Computed values

- tetragonal SrAu$_{2}$Sn$_{2}$ (space group I4/mmm, #139): r2SCAN optical absorption per unit volume of a small spherical particle in water between 400 and 700 nm 16 μm²/μm³, optical absorption per unit volume of a small spherical particle in water between 700 and 1350 nm 8.1 μm²/μm³
- tetragonal MgTi$_{2}$Ir$_{2}$CuAl$_{2}$ (space group P$\bar{4}$m2, #115): r2SCAN optical absorption per unit volume of a small spherical particle in water between 400 and 700 nm 11 μm²/μm³, optical absorption per unit volume of a small spherical particle in water between 700 and 1350 nm 1.7 μm²/μm³
- tetragonal FeRh$_{4}$AgGa$_{2}$ (space group P4/mmm, #123): r2SCAN optical absorption per unit volume of a small spherical particle in water between 400 and 700 nm 13 μm²/μm³, optical absorption per unit volume of a small spherical particle in water between 700 and 1350 nm 4.2 μm²/μm³
- tetragonal CaZnGa$_{6}$ (space group P4/mmm, #123): r2SCAN optical absorption per unit volume of a small spherical particle in water between 400 and 700 nm 10 μm²/μm³, optical absorption per unit volume of a small spherical particle in water between 700 and 1350 nm 3.5 μm²/μm³
- cubic Mo$_{3}$PtN (space group Pm$\bar{3}$m, #221): r2SCAN optical absorption per unit volume of a small spherical particle in water between 400 and 700 nm 12 μm²/μm³, optical absorption per unit volume of a small spherical particle in water between 700 and 1350 nm 3.7 μm²/μm³
- CaYRh2As2 (space group P-3m1): r2SCAN optical absorption per unit volume of a small spherical particle in water between 400 and 700 nm 29 μm²/μm³, optical absorption per unit volume of a small spherical particle in water between 700 and 1350 nm 4.4 μm²/μm³
- hexagonal Mg$_{2}$IrIn$_{3}$ (space group P6$_{3}$/mmc, #194): r2SCAN optical absorption per unit volume of a small spherical particle in water between 400 and 700 nm 13 μm²/μm³, optical absorption per unit volume of a small spherical particle in water between 700 and 1350 nm 5.6 μm²/μm³
- rhombohedral Ba$_{2}$Pt$_{6}$ZnSi (space group R$\bar{3}$m, #166): r2SCAN optical absorption per unit volume of a small spherical particle in water between 400 and 700 nm 14 μm²/μm³, optical absorption per unit volume of a small spherical particle in water between 700 and 1350 nm 5.3 μm²/μm³
- tetragonal Zr$_{4}$PdZn$_{3}$ (space group P4/mmm, #123): r2SCAN optical absorption per unit volume of a small spherical particle in water between 400 and 700 nm 17 μm²/μm³, optical absorption per unit volume of a small spherical particle in water between 700 and 1350 nm 4.8 μm²/μm³
- trigonal CaY$_{3}$Mg$_{8}$ (space group P3m1, #156): r2SCAN optical absorption per unit volume of a small spherical particle in water between 400 and 700 nm 26 μm²/μm³, optical absorption per unit volume of a small spherical particle in water between 700 and 1350 nm 4.3 μm²/μm³